1. Pt9FeZr2 (P4/mmm): r2SCAN 4d orbital population per Zr atom (occupied states) 2.9, EF-referenced center of mass of the occupied Zr 4d partial DOS -3.87 eV, 3d orbital population per Fe atom (occupied states) 6.3, EF-referenced center of mass of the occupied Fe 3d partial DOS -4.44 eV, 5d orbital population per Pt atom (occupied states) 9.0, EF-referenced center of mass of the occupied Pt 5d partial DOS -3.66 eV
2. IrFeBiO6 (P-31c): r²SCAN+U 5d orbital population per Ir atom (occupied states) 6.5, EF-referenced center of mass of the occupied Ir 5d partial DOS -4.05 eV, 2p orbital population per O atom (occupied states) 4.9, EF-referenced center of mass of the occupied O 2p partial DOS -3.97 eV